Q: What does r2SCAN give for Au2CaSi2 (P4/nmm, tetragonal)?
A: The interband contribution to ε2 at 3 eV is 12 and the interband contribution to ε2 at 5 eV is 6.9.

Q: What does r2SCAN give for Sr2Cu2Al (C2/c)?
A: The interband contribution to ε2 at 3 eV is 4.5 and the interband contribution to ε2 at 5 eV is 4.5.

Q: What does r2SCAN give for Sr2Ag2Sn (P4/mbm)?
A: The interband contribution to ε2 at 0.5 eV is 77, the interband contribution to ε2 at 0.75 eV is 56, the interband contribution to ε2 at 1 eV is 21, the interband contribution to ε2 at 1.25 eV is 15, the interband contribution to ε2 at 1.5 eV is 16 and the interband contribution to ε2 at 2 eV is 13.

Q: What does r2SCAN give for Ga3Rh4Ni (R-3m, rhombohedral)?
A: The interband contribution to ε2 at 0.5 eV is 41, the interband contribution to ε2 at 0.75 eV is 29, the interband contribution to ε2 at 1 eV is 26, the interband contribution to ε2 at 1.25 eV is 26, the interband contribution to ε2 at 1.5 eV is 30 and the interband contribution to ε2 at 2 eV is 23.

Q: What does r2SCAN give for Zn5MgLa2 (Cmcm, orthorhombic)?
A: The interband contribution to ε2 at 0.5 eV is 104, the interband contribution to ε2 at 0.75 eV is 62, the interband contribution to ε2 at 1 eV is 42, the interband contribution to ε2 at 1.25 eV is 33, the interband contribution to ε2 at 1.5 eV is 23 and the interband contribution to ε2 at 2 eV is 19.

Task: estimate the r2SCAN result for Ca2Pd3Al5 (Ibam).
Answer: interband contribution to ε2 at 0.5 eV 74, interband contribution to ε2 at 0.75 eV 51, interband contribution to ε2 at 1 eV 41, interband contribution to ε2 at 1.25 eV 30, interband contribution to ε2 at 1.5 eV 25 and interband contribution to ε2 at 2 eV 13

Task: estimate the r2SCAN result for CuCaP (P63/mmc, hexagonal).
Answer: interband contribution to ε2 at 3 eV 14 and interband contribution to ε2 at 5 eV 8.0

Q: What does r2SCAN give for Y8CAs3S3 (R-3m, rhombohedral)?
A: The interband contribution to ε2 at 3 eV is 5.5 and the interband contribution to ε2 at 5 eV is 7.2.